r2SCAN predicts that HfCu<sub>2</sub>Bi<sub>2</sub>O<sub>4</sub>Se<sub>2</sub> in #139 has a nearest-neighbour Hf–O distance of 2.25 Å, a nearest-neighbour Bi–O distance of 2.30 Å and a nearest-neighbour Cu–Se distance of 2.49 Å.
r2SCAN gives TlPd<sub>4</sub>Sb<sub>2</sub>As in #44 a nearest-neighbour Pd–As distance of 2.50 Å, a nearest-neighbour Pd–Sb distance of 2.70 Å and a nearest-neighbour Pd–Tl distance of 2.89 Å.
r2SCAN gives the Ca<sub>2</sub>SiO<sub>4</sub> (110) surface in #123 a surface energy per unit area of 0.95 J/m2.
r2SCAN gives ZrV<sub>4</sub>Mo<sub>5</sub> intermetallic in #123 a CIELAB lightness of 82, a CIE a* of -1, a yellowness (b*) of 4 and a metric chroma C*<sub>ab</sub> of 4.
HSE06+D3 gives InBrI2 in P-1 a calculated lowest direct bandgap of 3.090 eV.
r²SCAN with spin–orbit coupling predicts that RbYSe4 in P4/nbm has a valence-band spin splitting of 0.00 meV, a linear-in-k valence-band spin-splitting parameter of 0.00 eV Å, a conduction-band spin splitting Δ<sub>c</sub> of 0.00 meV and a spin-splitting strength α in the conduction band of 0.00 eV Å.
r2SCAN predicts that yttrium sulfide (Y<sub>2</sub>S<sub>3</sub>) in #62 has a single-crystal elastic constant C11 of 155 GPa, a single-crystal elastic constant C12 of 48.7 GPa, a single-crystal elastic constant C13 of 65.1 GPa, a single-crystal elastic constant C22 of 165 GPa, a single-crystal elastic constant C23 of 50.5 GPa and a single-crystal elastic constant C33 of 109 GPa.
r²SCAN+rVV10 predicts that strontium gallium arsenide (Sr<sub>3</sub>Ga<sub>2</sub>As<sub>4</sub>) in #15 (temperature: 600 K) has a phonon thermal conductivity (κ<sub>ph</sub>) of 0.98 W/m-K, a lattice thermal conductivity without isotope scattering of 0.98 W/m-K, a lattice thermal conductivity including grain-boundary scattering (100 nm grains) of 0.83 W/m-K, a lattice component of thermal diffusivity of 0.63 mm²/s, a volumetric heat capacity at constant volume of 1.54 MJ/(m³ K) and a heat-capacity-weighted anharmonic linewidth-to-frequency ratio in percent of 4.0.